First-principles data

Formula & Space group & Method & Remark & Result \\
\hline
CaMg2Sb2 & P-3m1 & r²SCAN+rVV10 & - & magnetic moment per formula unit 0.00 μB \\
GaIrU & P-62m & r2SCAN & - & total spin moment per formula unit 0.00 μB \\
C4Hf4Mo & I4/m & r2SCAN & - & magnetic moment per formula unit 0.00 μB \\
Ca2MgN3Sm & P4/mmm & r2SCAN & 4f moments left out & net magnetic moment per formula unit 0.00 μB \\
Ba3Y8ZnO16 & P-4m2 & r2SCAN & - & total magnetic moment 0.00 μB/formula unit \\
Al2Cu2Sr & I4/mmm & r2SCAN & - & net magnetic moment 0.00 μB per formula unit \\
AgCo4Cu3O12 & Im-3 & r²SCAN+U & - & magnetic moment 2.0 μB/formula unit \\
ScV2GeB4 & P3m1 & r2SCAN & - & net moment per formula unit 0.00 μB \\
CaLa2Se4 & I-42d & r²SCAN+rVV10 & - & net moment per formula unit 0.00 μB \\
AgGaHg2S4 & Pmn21 & r²SCAN+rVV10 & - & net moment 0.00 μB per formula unit \\
ErFTe & P4/nmm & HSE12s & another spin order may be lower & net magnetic moment 2.71 μB/formula unit \\
BiLu12O28Sb3 & C2/m & r²SCANh & - & total spin moment 0.00 μB per formula unit \\
CoO4Sr2 & C2/m & r²SCAN+U & - & net magnetic moment per formula unit 0.00 μB \\
Cs2NaInF6 & Fm-3m & r2SCAN & - & total spin moment 0.00 μB per formula unit \\
IrNb2Te6 & P-31m & r²SCAN+rVV10 & - & net magnetic moment per formula unit 1.38 μB \\
CdCrMgO4 & Imma & PBE+U & another spin order may be lower & net magnetic moment 2.00 μB/formula unit \\